Calculated properties

r2SCAN+rVV10 gives tetragonal CuGaBr$_4$ (space group P-42c) a cell volume V (12 atoms) of 335.4 Å³.

MACE-MPA-0 (machine-learned potential) gives orthorhombic ScVAlAs (space group Pmn2$_1$) a cell volume (8 atoms) of 133.6 Å³ and a volume per atom of 16.70 Å³.

r2SCAN predicts that chalcopyrite CdGeAs$_2$ has a volume of the conventional unit cell (Z = 4) of 404.2 Å³.

PBE gives orthorhombic Li$_4$Y$_3$Si$_4$ (space group Immm) a cell volume of 401.7 Å³, a number of formula units Z of 2 and a volume per atom of 18.26 Å³.

rev-vdW-DF2 predicts that AlTe2 (space group P-3m1) has a cell volume of 85.26 Å³, a number of atoms in the cell of 3 and a volume per atom of 28.42 Å³.

PBE+U gives monoclinic Fe$_5$SbO$_8$ (space group C2) a volume of the conventional unit cell (Z = 2) of 337.7 Å³.

r2SCAN+rVV10 predicts that monoclinic Ba$_3$Au$_4$As$_4$ (space group C2/m) has a unit cell volume (Z = 2) of 556.8 Å³ and a volume per atom of 25.31 Å³.

r2SCAN predicts that FrOsF6 (space group R-3m) has a unit-cell volume (hexagonal axes, 24 atoms) of 471.2 Å³ and a volume per atom of 19.63 Å³.